Computed values

Task: estimate the DFT (r2SCAN) result for Ti3Co2Cu [#123].
Answer: nearest neighbours (Ti–Co) 2.59 Å and nearest neighbours (Ti–Cu) 2.64 Å